{"formula": "LaNdN2", "sg": "R-3m", "xc": "r2SCAN meta-GGA", "unit cell volume (hexagonal axes, 12 atoms) [Å³]": 214.7, "volume per atom [Å³]": 17.89}
{"formula": "cubic barium zirconate", "sg": "#221", "xc": "DFT-LDA", "unit cell volume (Z = 1) [Å³]": 72.04, "volume per atom [Å³]": 14.41}